Computed values

We ran GGA-PBEsol on YTiMoIr2 (I-4m2) and found that its formation energy is -0.54 eV per atom. When K2BaCaCl6 (P2_1/c) is calculated with HSE, the computed least direct gap is 6.79 eV and the computed band gap with spin-orbit coupling is 6.77 eV. We ran r²SCAN+rVV10 with HSE06 band edges on iron (110) in contact with magnesium oxide (001) and found that its electron barrier is 3.23 eV. Experiment gives Fe on MgO a Schottky barrier for electrons of 3.83 eV (from measured valence offset and MgO gap 7.83 eV, XPS core-level). When lanthanum tristannide on a SiGe (100) substrate is calculated with r²SCAN, the interface energy is 0.32 J/m². We ran r²SCAN on KBeScS3 (Cmcm) and found that its formation energy is -1.75 eV per atom. We ran r²SCAN on the (0001) surface of FeNb3S6 (P6322) (ending in half a plane of Fe over 3 S) and found that its surface energy is 0.62 J/m². We ran r²SCAN+U on Ba2ScMoO6 (I4/mmm) and found that its mean spins with what they induce (Mo) is 1 μB. We ran r²SCAN+rVV10 with HSE06 band edges on Te_Cd in Cd5TeS4 (I-4m2) (site 2a at 0 0 0) (remark: further charges may be stable) and found that its unpaired electrons (charge +1) is 1, its unpaired electrons (charge 0) is 0.00 and its unpaired electrons (charge -1) is 1. When LiOsO4 (P2/c) is calculated with HSE, the computed band gap with spin-orbit coupling is 0.00 eV. We ran r²SCAN on LaY2In2 (Cmcm) and found that its states at the Fermi level per eV per atom of its element (La 5d) is 1.24, its states at the Fermi level per eV per atom of its element (La 4f) is 0.10, its states at the Fermi level per eV per atom of its element (Y 4d) is 1.02, its states at the Fermi level per eV per atom of its element (In 5s) is 0.045 and its states at the Fermi level per eV per atom of its element (In 5p) is 0.43. We ran r²SCAN+rVV10 on Rb3Sc3ThTe8 (R-3m) and found that its energy above hull is 7 meV/atom, its cohesive energy is 4.23 eV/atom, its density is 5.00 g/cm³ and its formation energy with spin-orbit coupling is -1.455 eV/atom. When ZrTi5Co4 (P4/mmm) is calculated with r²SCAN, the permittivity at 633 nm (ε1) is 7.2 and the permittivity at 633 nm (ε2) is 21. When Vac_Cl in CdSbS2Cl (Pnma) (in the growth that favours it most) is calculated with r²SCAN with HSE06 band edges (remark: further charges may be stable), the formation energy with Fermi level in mid gap is 0.55 eV. When RuCu3 (I4/mmm) is calculated with PET-MAD-S 1.6 (machine-learned potential), the elastic constant C44 is 102.9 GPa, the Poisson's ratio (Hill average) is 0.355, the longitudinal speed of sound in a polycrystal is 5.051 km/s, the transverse speed of sound in a polycrystal is 2.393 km/s and the elastic Debye temperature is 349.1 K. When SrCrTi(PO4)3 (R3c) is calculated with HSE, the computed least direct gap is 3.95 eV. When a (22-1)-oriented TiGe23N32 surface (C2/m) is calculated with r²SCAN, the surface energy is 1.88 J/m².